Computed values

When MgAl₂S₄ (space group P4̄2c) is calculated with DFT (r2SCAN), the conventional cell volume is 406.4 Å³, the number of formula units Z is 2 and the volume per atom is 29.03 Å³.
We ran DFT-PBEsol on Mg₂SSe (space group P3m1) and found that its conventional cell volume is 194.1 Å³, its number of formula units Z is 2 and its volume per atom is 24.27 Å³.
When 2H-AgGaO2 (space group P63/mmc) is calculated with DFT-PBEsol, the conventional cell volume (8 atoms) is 95.44 Å³ and the volume per atom is 11.93 Å³.
When CaGeO (space group P4/nmm) is calculated with SCAN, the conventional cell volume (Z = 2) is 99.10 Å³.
When NbWMoReS8 (space group Pmm2) is calculated with rev-vdW-DF2, the conventional cell volume is 213.9 Å³ and the number of atoms in the cell is 12.
We ran PET-OMat-S (machine-learned potential) on FePd₃Cu (space group C2/m) and found that its conventional cell volume is 272.8 Å³ and its number of formula units Z is 4.
We ran rSCAN on AuCu3-type LuGa₃ and found that its conventional cell volume (Z = 1) is 72.01 Å³.
We ran PET-OMat-S (machine-learned potential) on MnMo (space group Pm3̄m) and found that its conventional cell volume (2 atoms) is 26.70 Å³ and its volume per atom is 13.35 Å³.